1. DySbTe₃ (#160): DFT-r2SCAN e-ph coupling parameter for 0.05 excess electrons per atom using the r²SCAN functional 0.80, r2SCAN logarithmically averaged phonon energy ħω_log with 0.05 added electrons per atom 8.7 meV, r2SCAN superconducting transition temperature from anisotropic theory with 0.05 added electrons per atom 5.3 K, r2SCAN superconducting transition temperature at a doping of 0.05 electrons per atom 4.6 K